First-principles data

Within r2SCAN+D3(BJ)+SOC, the Sc-Ru-Pt compound Sc<sub>3</sub>RuPt<sub>2</sub> in P4/mmm, no. 123 is found to have a conventional cell volume of 100.9 Å³ and a number of atoms in the cell of 6.
Pb2SSe in P4/mmm was studied in DFT (PBEsol), where its volume of the conventional unit cell equals 110.5 Å³ and its number of formula units Z equals 1.